Calculated properties

| formula | symmetry | theory | unit cell volume [Å³] | number of formula units Z | volume per atom [Å³] |
|---|---|---|---|---|---|
| chalcopyrite ZnSiP2 | I-42d | vdW-DF3-opt2 | 304.3 | 4 | 19.02 |